Computed values

## Li7Lu3Ir2 in P4/mmm, #123
r2SCAN meta-GGA results
cell volume (12 atoms): 251.4 Å³

## Li3VO3 in R3m
r2SCAN meta-GGA results
cell volume (hexagonal axes, Z = 3): 183.8 Å³